Simulation summary

Formula	Space group	Case	Functional	Result
tetragonal K2ZnCl2Br2	I4/mmm	in the K2CdCl2Br2 lattice	HSE06 hybrid DFT	calculated direct gap E_g,dir 4.280 eV
rhombohedral MnTe6O13	R-3	-	r2SCAN+U shifted to the HSE06 gap	refractive index for 589 nm light polarised normal to the c axis 2.27; n_c(589 nm) 2.19